First-principles data

Crystal & Symmetry & Case & Method & Remark & Result & experiment \\
\hline
FeRu4Si & P-6m2 & double counting: fixed, kelvin: 600 & r2SCAN+DMFT at 600 K with a fixed double counting & - & minimum of the magnetic-ion character at the VBM and at the CBM (DMFT, 0 if gapless or if the gap is set by a wide band) 0.00 % & - \\
ZnPd2Cu & Fm-3m, cubic & ε_biax = +1.6% in the (110) plane, all other strains zero & HSE03 & - & lowest zone-centre optic mode frequency (negative when imaginary) 138.5 cm^-1 & - \\
YRhSi & P4/nmm, tetragonal & - & r²SCAN & - & volume 18.8 Å³/atom & - \\
UCuGe(11-20) surface & P-6m2, hexagonal & 4.1 Å thick layer & LDA & - & average DOS within approximately ±0.2 eV of the Fermi level 2.814 states/eV per atom; near-E_F spin polarization 62.49 %; maximum spin magnetic moment on a single atom 1.719 μB & - \\
Sc3GaO6 & Ia-3, cubic & - & GGA-PBEsol & - & formation energy from the elements -3.18 eV/atom & - \\
Y6Sb3As2Te & C2/m & - & r2SCAN+rVV10 & - & DOS at E_F 0.18 per eV per atom & - \\
C18H17N3O & P21 & - & r2SCAN+rVV10 & - & n(C 2p) per atom summed over filled states 2.8; occupied C 2p band center relative to the valence band maximum -4.95 eV; n(H 1s) per atom summed over filled states 0.7; occupied H 1s band center relative to the valence band maximum -5.88 eV; n(O 2p) per atom summed over filled states 4.7; occupied O 2p band center relative to the valence band maximum -3.15 eV & - \\
KGdPdO3 & C2/m & - & r²SCAN & - & mean local plus induced spin moment per Gd atom 7 μB & - \\
ordered YTe0.25Se0.5S0.25 & P2/m, monoclinic & - & r²SCAN & - & hyperbolic bandwidth 0.69 eV; ⟨ε_2^inter⟩ (800–2500 nm) 23 & - \\
PdPb2 & - & (100) thin film, slab thickness of about 14 Å & LDA & doubtful & average DOS within approximately ±0.2 eV of the Fermi level 0.565 states/eV per atom & - \\
GaCr5Se8 & F-43m, cubic & - & r²SCAN & - & logarithmic derivative of the magnetic moment with respect to volume 0.36; incompressibility K 75.8 GPa & - \\
AgMg2AlTe4 & I-42m & - & r²SCAN & - & net magnetic moment μ 0.00 μB per atom & - \\
BaGeS3 & C2/m, monoclinic & - & r2SCAN+rVV10 & - & B_0 36 GPa & - \\
Y2CuSi & Amm2, orthorhombic & - & r²SCAN & - & interband part of Im ε(ω) at a photon energy of 0.5 eV 43; interband part of Im ε(ω) at a photon energy of 0.75 eV 32; interband part of Im ε(ω) at a photon energy of 1 eV 27; interband part of Im ε(ω) at a photon energy of 1.25 eV 21; interband part of Im ε(ω) at a photon energy of 1.5 eV 17; interband part of Im ε(ω) at a photon energy of 2 eV 15 & - \\
Sn0.238Ti0.762O2 & P42/mnm & random alloy & r²SCAN & - & volume 10.8 Å³/atom & - \\
SrAuBiSe3(110) surface & P21/m, monoclinic & 10.8 Å thick layer & HISS & - & surface electron affinity (EA) 3.96 eV & - \\
NbAtCl3 & Immm, orthorhombic & - & r²SCAN & - & band gap E_g neglecting spin-orbit coupling (r2SCAN) 1.20 eV & - \\
CuAu-ordered InGaP2 & P-4m2 & - & r2SCAN + SOC & - & undoped thermopower at 900 K with ∇T along a -394 uV/K; intrinsic S_cc(900 K) -327 uV/K & - \\
Ba8Au5Ge & I-4, tetragonal & - & r²SCAN & - & volume 36.6 Å³/atom & - \\
GeSeS & P21/c & at 600 K & r2SCAN+rVV10 & - & median heat-carrier speed in the most thermally conductive direction 1.5 km s⁻¹; median heat-carrier lifetime in the most thermally conductive direction 7.4 ps & - \\
Sc6Rh5Pt & Cmmm, orthorhombic & - & r²SCAN & - & hyperbolic bandwidth 0.00 eV; ⟨ε_2^inter⟩ (800–2500 nm) 32 & - \\
BaPdCl4(010) surface & Pbcn, orthorhombic & 18.6 Å thick layer & r²SCAN & - & surface electron affinity (EA) 4.25 eV & - \\
diamond cubic Si & - & - & HSE & - & calculated E_g (direct) 3.31 eV; volumetric mass density 2.32 g/cm³; decomposition energy (negative if stable) 0 meV/atom & smallest direct gap = 3.4 eV (298 K, at Γ), density = 2.32 g/cm³ (diamond, 99.95% purity) \\
Mg3S2Se & R3m & - & r²SCAN & - & lowest zone-centre optic mode frequency (negative when imaginary) 62.14 cm^-1 & - \\